Mo$_{4}$S$_{5}$Se$_{2}$Te, chlorine substitutional on selenium (ClSe) (site 2 of 2) in a sheet, 1 of 8 replaced by r2SCAN -> net spin magnetic moment per cell 1 μB, maximum spin magnetic moment on a single atom 0.647 μB
CaTi$_{4}$O$_{9}$ (#85) by r2SCAN -> conduction-band Fröhlich electron–phonon coupling constant 2.56, stabilisation energy of the electron polaron 211 meV, electron polaron mass 2.9 m0, α$_{h}$ 4.45, polaronic binding energy of a hole 381 meV, effective mass of the hole polaron 19 m0
RePt$_{3}$ (#139) by MACE-MPA-0 (machine-learned potential) -> formation enthalpy 0.0 eV/atom
SrNiHfS$_{3}$ (#11) by r2SCAN -> electric field gradient V$_{zz}$ at Sr 3.05 ×10²¹ V/m², EFG asymmetry parameter η at the Sr site 0.83, magnitude of C$_{Q}$(Sr) 22.5 MHz, highest nuclear quadrupole resonance frequency of strontium 3.54 MHz, electric field gradient V$_{zz}$ at Ni 2.06 ×10²¹ V/m², EFG asymmetry parameter η at the Ni site 0.08
Ag$_{2}$Mo$_{3}$Te$_{3}$O$_{16}$ (#5) by r2SCAN -> splitting of the top two valence bands 0.04 eV
FeRh$_{6}$Ga$_{5}$ (#65) by r2SCAN -> second-order elastic constant C$_{11}$ 338 GPa, second-order elastic constant C$_{12}$ 139 GPa, second-order elastic constant C$_{13}$ 171 GPa, second-order elastic constant C$_{22}$ 329 GPa, second-order elastic constant C$_{23}$ 171 GPa, second-order elastic constant C$_{33}$ 301 GPa
Mg2Ga2S5 (P-3m1) by r²SCAN+rVV10 -> Mg root mean square displacement (1D RMSD) at 298 K 0.104 Å, Ga root mean square displacement (1D RMSD) at 298 K 0.095 Å, S root mean square displacement (1D RMSD) at 298 K 0.095 Å
marcasite-type CoAs$_{2}$ by r2SCAN -> shear elastic modulus 101 GPa, elastic modulus 244 GPa, negative ratio of transverse to axial strain 0.21, density 7.53 g/cm3, inverse volume compressibility 137 GPa, A^U 1.0 [measured: density 7.2 g/cm³ (safflorite, orthorhombic, mineral, specific gravity)]
PdInSb (F-43m) by r2SCAN -> unscreened Drude plasma frequency ħω_p 5.60 eV, lowest plasmon energy 13.20 eV, solar energy absorption of an opaque layer 41 %, luminous transmittance T$_{lum}$ for a 10 nm thin film 15 %, mean interband ε″ (800–2500 nm) 18
Ba4CaS5 (R-3m) by r²SCAN+rVV10 -> splitting of the top two valence bands 0.03 eV
rhombohedral Sb$_{2}$Se$_{3}$ by r²SCAN with spin–orbit coupling (remark: The undoped crystal's own electrons and holes change the coefficient by 10 μV/K or more up to 10¹⁸ per cm³ at 300 K, up to 10¹⁹ at 600 K and up to 10²⁰ at 900 K, and the second set's often at heavier doping and lower temperature too. Those values hang on the gap, and on giving electrons and holes the same relaxation time. r2SCAN usually makes a gap too narrow. HSE06 gives these bands a gap of 0.19 eV) -> S (undoped, τ ∝ 1/DOS, 300 K) -72 uV/K, S (undoped, τ ∝ 1/DOS, 600 K) -65 uV/K, S (undoped, τ ∝ 1/DOS, 900 K) -56 uV/K
SrCuZn$_{2}$Ga (#44), (100) surface plane, film thickness 8.5 Å by r2SCAN -> average nearest-neighbor distance 2.603 Å, extent of the slab's atomic coordinates along the surface normal 6.458 Å, minimum interatomic distance 2.395 Å
MgGa2O4 (P4122), O vacancy, site 8d at 0.01 0.26 0.75 by r²SCAN with HSE06 band edges (remark: further charges may be stable) -> photoluminescence linewidth at room temperature for recombination of a valence-band hole with the defect in charge state +1 0.74 eV
C$_{10}$H$_{12}$CoN$_{2}$O$_{6}$S (#15) by r²SCAN+rVV10 -> average Bader charge of N -1.33 e, average Bader charge of H 0.28 e, average Bader charge of Co 1.43 e, average Bader charge of C 0.20 e, average Bader charge of O -1.37 e, average Bader charge of S 4.06 e
NbSi$_{2}$ (0001) with a CuZn (110) overlayer by r²SCAN+rVV10 -> interface separation energy 3.29 J/m², adhesion work (no more than twice the surface energy of the metal) 3.23 J/m², contact angle θ 0 °, metal–substrate distance 2.08 Å
Ca$_{2}$PtAuN (#123) by r2SCAN -> Fermi-level DOS including spin-orbit effects 0.37 per eV per atom
NaAg2TcCl8 (P2/m) by HSE06 -> calculated energy gap 0.3 eV
monoclinic K2UBr2Cl4 (C2/m) by r²SCAN+U -> magnitude of C$_{Q}$(Br) 53.1 MHz, highest nuclear quadrupole resonance frequency of bromine 26.7 MHz, electric field gradient V$_{zz}$ at Cl 2.62 ×10²¹ V/m², EFG asymmetry parameter η at the Cl site 0.12, magnitude of C$_{Q}$(Cl) 5.18 MHz, highest nuclear quadrupole resonance frequency of chlorine 2.59 MHz
CrB-type VB, T = 600 K by r2SCAN -> frequency ω at which the normalized cumulative κ$_{L}$ reaches 50% 177 1/cm, frequency ω at which the normalized cumulative κ$_{L}$ reaches 90% 279 1/cm
V2O5 (P21/c), holes by r²SCAN with spin–orbit coupling (remark: The holes are so heavy that they may hop rather than move in bands, which the calculation assumes) -> Seebeck coefficient S at room temperature and doping concentration 1e+18 cm⁻³ 783 uV/K, Seebeck coefficient S at room temperature and doping concentration 1e+19 cm⁻³ 585 uV/K, Seebeck coefficient S at room temperature and doping concentration 1e+20 cm⁻³ 387 uV/K, Seebeck coefficient S at room temperature and doping concentration 1e+21 cm⁻³ 193 uV/K
Na$_{2}$Ca$_{3}$PuS$_{6}$ (#12) by r2SCAN -> electric field gradient V$_{zz}$ at Na 0.10 ×10²¹ V/m², EFG asymmetry parameter η at the Na site 0.08, magnitude of C$_{Q}$(Na) 0.251 MHz, highest nuclear quadrupole resonance frequency of sodium 0.126 MHz
Na$_{3}$Pr(BO$_{3}$)$_{2}$ (#14) by r2SCAN (remark: 4f levels left out) -> hull distance 0.0 meV atom⁻¹, density 3.65 g/cm3
La$_{2}$SiP$_{4}$ (#11) by r2SCAN -> shear elastic modulus 33.3 GPa, elastic modulus 84.5 GPa, negative ratio of transverse to axial strain 0.27, density 4.43 g/cm3, inverse volume compressibility 59.9 GPa, A^U 0.51
Co$_{3}$Au$_{3}$Sn$_{2}$ (#6), ε = +2% along [010], all other strain components zero by HSE12s (remark: doubtful: the cells may be in different spin or electronic states, so their differences needn't come from the stated change) -> electronic DOS in a window of about ±0.4 eV centered on the Fermi energy 0.266 states/eV per atom, maximum spin magnetic moment on a single atom 1.976 μB
Y$_{2}$Mn$_{2}$Ge$_{2}$C (#12) by r2SCAN -> Drude plasma energy ħΩ_p 1.77 eV, v$_{F}$,rms 2.25 ×10⁵ m/s, ρ$_{0λ}$ product 37.2 ×10⁻¹⁶ Ω m², minimum plasma energy ħω_p 0.87 eV, largest principal value of ω$_{p}$ 2.37 eV, ρ$_{0λ}$ along the best axis 21.7 ×10⁻¹⁶ Ω m²
CoNi$_{5}$ (#189), (0001)-plane biaxial strain: -2% by PBEsol -> electronic DOS in a window of about ±0.2 eV centered on the Fermi energy 1.419 states/eV per atom, degree of spin polarisation around E$_{F}$ -78.84 %, maximum spin magnetic moment on a single atom 1.743 μB, strain energy per atom 12.72 meV atom⁻¹, mean in-plane stress σ$_{∥}$ (positive = tensile) -10.12 GPa
ZrSiS contact to 1L WSSe (S side down) by r²SCAN+rVV10 -> work per unit area to rigidly separate the interface 0.292 J/m², interlayer spacing at the contact 3.299 Å, work function Φ of the contact 4.863 eV, E$_{vac}$(with sheet) − E$_{vac}$(without sheet) -0.651 eV
ordered LiCl$_{0.5}$Br$_{0.5}$ (#115) by r²SCAN+D3(BJ) -> lowest q = 0 optical phonon frequency ν$_{opt}$ (minus sign if imaginary) 88.61 1/cm, average electronic part of the relative permittivity 2.566, long-wavelength refractive index n$_{∞}$ averaged over polarisation directions 1.602, birefringence (n$_{e}$ − n$_{o}$) -0.001
DyTi$_{2}$Co$_{2}$ (#139) by SevenNet-0 (machine-learned potential) (remark: doubtful: it relaxed to a cell whose proportions differ from the given one's by over 8%; without LO-TO splitting) -> highest phonon wavenumber at q = 0 (without LO–TO splitting) 236 1/cm
grossite (CaAl$_{4}$O$_{7}$), n-type conduction by r²SCAN with spin–orbit coupling -> Seebeck coefficient S at room temperature and doping concentration 1e+18 cm⁻³ -387 uV/K, Seebeck coefficient S at room temperature and doping concentration 1e+19 cm⁻³ -198 uV/K, Seebeck coefficient S at room temperature and doping concentration 1e+20 cm⁻³ -60 uV/K
Cu3Au4Ga2 (C2/m) by r2SCAN -> shortest Cu–Ga bond length 2.61 Å, shortest Cu–Au bond length 2.67 Å
amorphous 25In$_{2}$O$_{3}$·46.2ZnO·28.7ZrO$_{2}$ by r²SCAN+rVV10 (remark: a learned potential made the glass) -> high-frequency relative permittivity (ε$_{∞}$) 4.36, total static dielectric constant 17.9